First-principles data

Crystal & Space group & Functional & Remark & Energy relative to the composition-weighted average of ScIr3B2 and ScCo3B2 in their P6/mmm forms [meV per atom] \\
\hline
ScCoIr2B2 & No. 66 & HSE03 & doubtful: the cell and its end members may not have kept one structure & -4.597 \\